C14H12CuN8S2 [C2/c] by r2SCAN+rVV10 → nearest neighbours (C–H) 1.08 Å, nearest neighbours (C–N) 1.18 Å, nearest neighbours (C–C) 1.39 Å, nearest neighbours (C–S) 1.62 Å, nearest neighbours (Cu–N) 1.94 Å
Al3RuBa [Pm-3m] by DFT-r2SCAN → shear modulus 53.8 GPa, Young's modulus 131 GPa, Poisson ratio 0.22, density 4.72 g/cm³, hydrostatic bulk modulus 78.8 GPa, universal anisotropy index 1.2